First-principles data

monoclinic Ag4MgCa (space group C2/m) by r2SCAN => imaginary dielectric function ε2 (interband only) at 0.5 eV 60, imaginary dielectric function ε2 (interband only) at 0.75 eV 49, imaginary dielectric function ε2 (interband only) at 1 eV 41, imaginary dielectric function ε2 (interband only) at 1.25 eV 25, imaginary dielectric function ε2 (interband only) at 1.5 eV 14, imaginary dielectric function ε2 (interband only) at 2 eV 7.6
monoclinic Ni2BaSb2 (space group C2/m) by r2SCAN => imaginary dielectric function ε2 (interband only) at 0.5 eV 19, imaginary dielectric function ε2 (interband only) at 0.75 eV 24, imaginary dielectric function ε2 (interband only) at 1 eV 31, imaginary dielectric function ε2 (interband only) at 1.25 eV 24, imaginary dielectric function ε2 (interband only) at 1.5 eV 17, imaginary dielectric function ε2 (interband only) at 2 eV 7.7
monoclinic Ga2Pd3Mg2 (space group C2/m) by r2SCAN => imaginary dielectric function ε2 (interband only) at 0.5 eV 55, imaginary dielectric function ε2 (interband only) at 0.75 eV 28, imaginary dielectric function ε2 (interband only) at 1 eV 22, imaginary dielectric function ε2 (interband only) at 1.25 eV 19, imaginary dielectric function ε2 (interband only) at 1.5 eV 19, imaginary dielectric function ε2 (interband only) at 2 eV 13
orthorhombic RuMn2 (space group Cmcm) by r2SCAN => imaginary dielectric function ε2 (interband only) at 3 eV 21, imaginary dielectric function ε2 (interband only) at 5 eV 8.5
tetragonal Sc2AsO2 (space group I4/mmm) by r2SCAN => imaginary dielectric function ε2 (interband only) at 3 eV 4.5, imaginary dielectric function ε2 (interband only) at 5 eV 5.7
tetragonal Ga4Zn3Ba (space group P4/mmm) by r2SCAN => imaginary dielectric function ε2 (interband only) at 3 eV 16, imaginary dielectric function ε2 (interband only) at 5 eV 4.3
Hf4NbAl3 (space group P4/mmm) by r2SCAN => imaginary dielectric function ε2 (interband only) at 0.5 eV 28, imaginary dielectric function ε2 (interband only) at 0.75 eV 30, imaginary dielectric function ε2 (interband only) at 1 eV 37, imaginary dielectric function ε2 (interband only) at 1.25 eV 38, imaginary dielectric function ε2 (interband only) at 1.5 eV 35, imaginary dielectric function ε2 (interband only) at 2 eV 33
monoclinic Au9Pd3La (space group C2/m) by r2SCAN => imaginary dielectric function ε2 (interband only) at 0.5 eV 64, imaginary dielectric function ε2 (interband only) at 0.75 eV 46, imaginary dielectric function ε2 (interband only) at 1 eV 33, imaginary dielectric function ε2 (interband only) at 1.25 eV 25, imaginary dielectric function ε2 (interband only) at 1.5 eV 19, imaginary dielectric function ε2 (interband only) at 2 eV 19
tetragonal MgCa8 (space group I4/mmm) by r2SCAN => imaginary dielectric function ε2 (interband only) at 0.5 eV 57, imaginary dielectric function ε2 (interband only) at 0.75 eV 25, imaginary dielectric function ε2 (interband only) at 1 eV 19, imaginary dielectric function ε2 (interband only) at 1.25 eV 15, imaginary dielectric function ε2 (interband only) at 1.5 eV 8.9, imaginary dielectric function ε2 (interband only) at 2 eV 4.0
tetragonal CuIrYGe2 (space group I-4m2) by r2SCAN => imaginary dielectric function ε2 (interband only) at 3 eV 10, imaginary dielectric function ε2 (interband only) at 5 eV 8.3
monoclinic Bi4Au3Pd2 (space group C2/m) by r2SCAN => imaginary dielectric function ε2 (interband only) at 0.5 eV 70, imaginary dielectric function ε2 (interband only) at 0.75 eV 51, imaginary dielectric function ε2 (interband only) at 1 eV 39, imaginary dielectric function ε2 (interband only) at 1.25 eV 31, imaginary dielectric function ε2 (interband only) at 1.5 eV 30, imaginary dielectric function ε2 (interband only) at 2 eV 23
C14 Laves phase KAu2 (space group P63/mmc) by r2SCAN => imaginary dielectric function ε2 (interband only) at 0.5 eV 37, imaginary dielectric function ε2 (interband only) at 0.75 eV 10, imaginary dielectric function ε2 (interband only) at 1 eV 5.7, imaginary dielectric function ε2 (interband only) at 1.25 eV 6.9, imaginary dielectric function ε2 (interband only) at 1.5 eV 12, imaginary dielectric function ε2 (interband only) at 2 eV 6.0
tetragonal Ag2IrMg2 (space group I4/mmm) by r2SCAN => imaginary dielectric function ε2 (interband only) at 3 eV 8.3, imaginary dielectric function ε2 (interband only) at 5 eV 4.3
monoclinic GaAu2Ca2 (space group C2/m) by r2SCAN => imaginary dielectric function ε2 (interband only) at 0.5 eV 94, imaginary dielectric function ε2 (interband only) at 0.75 eV 56, imaginary dielectric function ε2 (interband only) at 1 eV 34, imaginary dielectric function ε2 (interband only) at 1.25 eV 21, imaginary dielectric function ε2 (interband only) at 1.5 eV 18, imaginary dielectric function ε2 (interband only) at 2 eV 13
Pd4AuSe (space group C2/c) by r2SCAN => imaginary dielectric function ε2 (interband only) at 3 eV 11, imaginary dielectric function ε2 (interband only) at 5 eV 5.4
tetragonal IrRh3La2Si4 (space group P-4m2) by r2SCAN => imaginary dielectric function ε2 (interband only) at 0.5 eV 33, imaginary dielectric function ε2 (interband only) at 0.75 eV 34, imaginary dielectric function ε2 (interband only) at 1 eV 27, imaginary dielectric function ε2 (interband only) at 1.25 eV 20, imaginary dielectric function ε2 (interband only) at 1.5 eV 17, imaginary dielectric function ε2 (interband only) at 2 eV 15
trigonal Ti3InS6 (space group P-3m1) by r2SCAN+rVV10 => imaginary dielectric function ε2 (interband only) at 0.5 eV 6.3, imaginary dielectric function ε2 (interband only) at 0.75 eV 16, imaginary dielectric function ε2 (interband only) at 1 eV 15, imaginary dielectric function ε2 (interband only) at 1.25 eV 9.7, imaginary dielectric function ε2 (interband only) at 1.5 eV 10, imaginary dielectric function ε2 (interband only) at 2 eV 16
Y6Zn5Sn (space group Immm) by r2SCAN => imaginary dielectric function ε2 (interband only) at 0.5 eV 29, imaginary dielectric function ε2 (interband only) at 0.75 eV 11, imaginary dielectric function ε2 (interband only) at 1 eV 14, imaginary dielectric function ε2 (interband only) at 1.25 eV 26, imaginary dielectric function ε2 (interband only) at 1.5 eV 27, imaginary dielectric function ε2 (interband only) at 2 eV 22
tetragonal In3AuPd4Ba2 (space group P-4m2) by r2SCAN => imaginary dielectric function ε2 (interband only) at 3 eV 7.4, imaginary dielectric function ε2 (interband only) at 5 eV 4.0
tetragonal Ga2CuPt6 (space group P42/mnm) by r2SCAN => imaginary dielectric function ε2 (interband only) at 3 eV 12, imaginary dielectric function ε2 (interband only) at 5 eV 6.9
RhIr2Ga4 (space group I4/mmm) by r2SCAN => imaginary dielectric function ε2 (interband only) at 3 eV 9.8, imaginary dielectric function ε2 (interband only) at 5 eV 5.9
rhombohedral Ga2ZnAg4Ca (space group R-3m) by r2SCAN => imaginary dielectric function ε2 (interband only) at 3 eV 10, imaginary dielectric function ε2 (interband only) at 5 eV 3.4
monoclinic In3PdSr2 (space group Cm) by r2SCAN => imaginary dielectric function ε2 (interband only) at 0.5 eV 38, imaginary dielectric function ε2 (interband only) at 0.75 eV 55, imaginary dielectric function ε2 (interband only) at 1 eV 37, imaginary dielectric function ε2 (interband only) at 1.25 eV 28, imaginary dielectric function ε2 (interband only) at 1.5 eV 25, imaginary dielectric function ε2 (interband only) at 2 eV 21
orthorhombic In4IrRhBa2 (space group Amm2) by r2SCAN => imaginary dielectric function ε2 (interband only) at 3 eV 11, imaginary dielectric function ε2 (interband only) at 5 eV 5.5